Computed values

r2SCAN+rVV10 predicts that AlB2 (10-11) (P6/mmm)/BaTiO3 (100) (Amm2) has a minimum atom–atom distance between film and substrate of 1.52 angstrom and an interface dipole (ID) of 0.22 eV.

HSE06 predicts that V3Co [Pm-3n] (remark: doubtful: the average over energy may be far from the value at the Fermi level itself, and can even change the other way) has a density of states within about 0.2 eV of the Fermi energy of 0.340 states/eV per atom.